First-principles data

Calculations on YAl3O6 in C2/c with DFT-r2SCAN yield an electronic dielectric permittivity ε$_{el}$ (r2SCAN meta-GGA) of 3.26.

Calculations on N$_6$WZr$_3$ in Iba2 with DFT-r2SCAN yield an electronic dielectric permittivity ε$_{el}$ (r2SCAN meta-GGA) of 9.99.